First-principles data

formula, space group, system, method, remark, result, lab value
Al4Sb3As, P-43m, -, r2SCAN+rVV10, -, Al phonon band center 283 cm-1; Sb phonon band center 123 cm-1; As phonon band center 163 cm-1, -
PbFCl-type PrOCl, -, holes, r2SCAN + spin-orbit coupling, -, Seebeck coefficient at 300 K and a carrier concentration of 1e+18 cm⁻³ 786 μV/K; Seebeck coefficient at 300 K and a carrier concentration of 1e+19 cm⁻³ 588 μV/K; Seebeck coefficient at 300 K and a carrier concentration of 1e+20 cm⁻³ 392 μV/K; Seebeck coefficient at 300 K and a carrier concentration of 1e+21 cm⁻³ 201 μV/K, -
CaSc3, P-6m2, -, DFT-r2SCAN, -, R(450 nm) 61 %; R(550 nm) 60 %; R(633 nm) 56 %; R(650 nm) 55 %, -
Ni4PdCu3, P2/c, -, DFT-r2SCAN, -, DOS at the Fermi level 0.88 per eV per atom, -
Ti2Fe2RhIrAl2, P-4m2, -, DFT-r2SCAN, -, EFG Vzz (Al) 0.138 ×10²¹ V/m²; ηQ(Al) 0.88; magnitude of the Al quadrupole coupling constant 0.491 MHz; highest Al NQR frequency 0.132 MHz, -
NaPbCl3, Cmcm, -, DFT-HSE06, -, calculated direct band gap 4.53 eV; calculated electronic band gap Eg with SOC included 3.56 eV; calculated lowest direct bandgap including spin-orbit interaction 3.85 eV, -
Zn6TiO8, Fm-3m, -, PBEsol+U, -, CBM effective mass 0.24 m₀, -
SrAg4Zn, P-6m2, +1% biaxial strain in the (0001) plane, DFT-HSE06, doubtful, density of states within about 0.2 eV of the Fermi energy 0.390 states/eV per atom, -
WZnGa2, I-4m2, -, optB88-vdW, -, enthalpy of formation 0.10 eV atom⁻¹, -
GdScO3(100) deposited on YScO3(100), -, -, r2SCAN+rVV10 with HSE06 band edges, 4f levels left out, VBO (film − the substrate) 0.0289 eV; CBO (film − the substrate) 0.00853 eV, -
Mg2(SeO3)F2, Pnma, -, DFT-r2SCAN, -, high-frequency dielectric constant 2.68; ionic part of the relative permittivity 3.98; n 1.64; birefringence δ 0.086; optical reflectivity at photon energies below Eg 0.059; electronic polarizability 8.06 Å³ per formula unit, -
Ta7V6, R-3m, -, DFT-r2SCAN, -, "absorption cross section per particle volume (C_abs/V) for a small sphere immersed in water, 400 to 700 nm 9.8 μm²/μm³; absorption cross section per particle volume (C_abs/V) for a small sphere immersed in water, 700 to 1350 nm 3.2 μm²/μm³", -
AuAl(100) slab, Pnma, 6.2 Å film, DFT-HSE06, -, calculated band gap 0.00 eV, "bulk AuAl (monoclinic B31, P21/m): band gap 0 eV (metallic, no gap)"
L12 FePt3, Pm-3m, -, DFT-r2SCAN, -, Fe spin moment magnitude (with SOC) 3.59 Bohr magnetons, -
MgO, P42/mnm, -1% uniaxial strain along [110], DD-r2SCANH, -, calculated band gap 7.00 eV, "unstrained MgO (magnesia, Fm-3m): band gap 7.8 eV"
YCo2B6, Immm, -, DFT-r2SCAN, -, DOS at the Fermi level 0.26 per eV per atom, -